r2SCAN and r2SCAN+rVV10 gives ordered Mg<sub>0.2</sub>Cd<sub>0.8</sub>Se (R3m) a largest linear electro-optic coefficient of 4.03 pm/V, a maximum electro-optic figure of merit n³r of 58.8 pm/V and a highest n³r normalized by the relative permittivity in the field direction of 6.47 pm/V.
r2SCAN with HSE06's shift gives a-Al<sub>0.38</sub>In<sub>0.36</sub>Sn<sub>0.26</sub>O<sub>1.63</sub> (remark: a learned potential made the glass) a real part of the refractive index at 633 nm of 1.939.
PBE+D3 gives β-caesium sulphate a highest vibrational frequency at Γ including longitudinal-transverse optical splitting of 1108 cm-1.
r2SCAN+rVV10 with HSE06 band edges predicts that sulfur on the aluminum site (S<sub>Al</sub>) in aluminium thiophosphate (AlPS<sub>4</sub>) (P-42c) has an acceptor level (0/−1) above E<sub>v</sub> of 1.51 eV and an acceptor level (0/−1) below E<sub>c</sub> of 2.22 eV.
r²SCAN gives β-Ga<sub>2</sub>O<sub>3</sub>(100) covered by RuO<sub>2</sub> a specific interfacial energy of 1.44 J m-2.
r²SCAN predicts that Zr<sub>4</sub>O (Cmce) has a product of resistivity and electron mean free path along the least favourable axis of 25.7 ×10⁻¹⁶ Ω m².
r²SCAN gives MoRh (P4/mmm) a computed E<sub>gap</sub> of 0.00 eV. When MoRh (phase not stated) is measured, the band gap is 0 eV (a metal, no gap).
HSE predicts that oxygen on the nitrogen site (O<sub>N</sub>) in LiCa<sub>2</sub>NSe (P4/mmm) (1 in every 8 substituted) has an energy of substitution of -2.93 eV.